Q: What does r2SCAN+rVV10 give for ZnY5Te4 [I4/m]?
A: The partial DOS of Y 4d states at EF per eV and Y atom is 0.49, the partial DOS of Zn 3d states at EF per eV and Zn atom is 0.013, the partial DOS of Te 5s states at EF per eV and Te atom is 0.005 and the partial DOS of Te 5p states at EF per eV and Te atom is 0.066.

Task: estimate the r2SCAN+U result for Al2CoO4 [Fd-3m] (at 600 K).
Answer: frequency at 50% cumulative lattice thermal conductivity 113 cm⁻¹ and frequency at 90% cumulative lattice thermal conductivity 334 cm⁻¹

Q: What does DFT-r2SCAN give for tetragonal U3Si?
A: The magnetization M is 0.4 Bohr magnetons per atom.

Task: estimate the DFT-r2SCAN result for tetragonal double perovskite TaHoBa2O6 (at 300 K).
Answer: phonon frequency at 50% of cumulative κ_lat (grain size 100 nm) 119 cm⁻¹ and phonon frequency at 90% of cumulative κ_lat (grain size 100 nm) 337 cm⁻¹

Q: What does Eliashberg theory (on r2SCAN's linear response, with PBEsol's spin-orbit correction) give for Ta5As4 [I4/m] (spin-orbit: if heavy)?
A: The isotropic Eliashberg Tc (r2SCAN, SOC-corrected where applicable) is 0.0 K, the Tc (anisotropic Eliashberg, r2SCAN, any SOC correction included) is 0.0 K, the r2SCAN electron-phonon coupling constant λ including any spin-orbit correction is 0.33, the ω_log (r2SCAN, with any SOC correction) is 16.3 meV, the γ (r2SCAN, with SOC correction if any) is 9.60 mJ/(mol K²) and the λ⟨ω²⟩ is 121 meV².

Task: estimate the DFT-HSE06 result for AlCuBe2Te4 [I-42m].
Answer: lowest optical phonon frequency at Γ (imaginary shown as negative) 78.37 cm⁻¹

Task: estimate the r2SCAN with HSE06 band edges result for the S_O defect in ScO2 [C2/m] (site 4i at 0.4 0 0.55, in equilibrium with the phases into which the crystal would decompose).
Answer: defect formation energy at the valence band maximum (q = +2) 6.06 eV, defect formation energy at the valence band maximum (q = +1) 7.80 eV and defect formation energy at the valence band maximum (q = 0) 9.06 eV

Task: estimate the DFT-r2SCAN result for ScPdLaS3 [P2_1/m].
Answer: density of states at the Fermi level 0.097 per eV per atom

Q: What does DFT-r2SCAN give for Nb2Hf3B6 [Cmmm]?
A: The CIE L* is 73, the a* (CIELAB colour) is -1, the colour coordinate b* is -1 and the metric chroma C*ab is 1.

Q: What does DFT-r2SCAN give for AlIn3Ca3 [C2/m]?
A: The average net Bader charge per Ca atom is 1.36 e, the average net Bader charge per In atom is -1.36 e and the average net Bader charge per Al atom is 0.02 e.

Q: What does r2SCAN+rVV10 give for C15H17N3OS [P-1]?
A: The absolute value of the nuclear quadrupole coupling constant of sulfur is 29.6 MHz and the position of the highest-frequency peak in the sulfur NQR spectrum is 16.8 MHz.

Task: estimate the DFT-r2SCAN result for In3AuPd2Sc3 [P-62m].
Answer: shear elastic modulus 43.7 GPa, Young's modulus E 115 GPa, Poisson's coefficient ν 0.32, mass density 8.33 g cm⁻³, hydrostatic bulk modulus 102 GPa and universal elastic anisotropy index 0.34

Task: estimate the DFT-r2SCAN result for Zn2Zr [P6_3/mmc].
Answer: shear elastic modulus 78.6 GPa, Young's modulus E 192 GPa, Poisson's coefficient ν 0.22, mass density 7.20 g cm⁻³, hydrostatic bulk modulus 114 GPa and universal elastic anisotropy index 0.12
Measurements on Zn2Zr (cubic, Fd-3m) find a density of 7.16 g/cm³.

Task: estimate the r2SCAN+rVV10 result for C2H8AuClN4S2 [C2/c].
Answer: 1s orbital population per H atom (occupied states) 0.5, H 1s-band center vs. VBM (occupied states) -8.63 eV, 3p orbital population per S atom (occupied states) 4.3, S 3p-band center vs. VBM (occupied states) -2.75 eV, 3p orbital population per Cl atom (occupied states) 5.7 and Cl 3p-band center vs. VBM (occupied states) -1.84 eV

Q: What does r2SCAN+U give for CuTlF5 [C2/c]?
A: The energy above the convex hull is 37 meV atom⁻¹, the mass density is 5.96 g cm⁻³ and the formation energy with SOC is -1.904 eV atom⁻¹.

Q: What does DFT-r2SCAN give for the (100) surface of Ti5O2 [C2/c] (Ti-terminated, with O, Ti, Ti and Ti beneath)?
A: The displacement of surface titanium atoms away from the middle of the slab is -0.23 Å.